Simulation summary

Within DFT-r2SCAN, YOS [Cmce] is found to have a bulk modulus B of 109 GPa. tetragonal AgI [P4/nmm] was studied in r²SCAN+rVV10, where its bulk modulus B equals 18 GPa. When AgI (wurtzite, P63mc) is measured, the bulk modulus is 23.84 GPa (298 K, adiabatic, Hill average of measured single-crystal constants, ultrasonic pulse).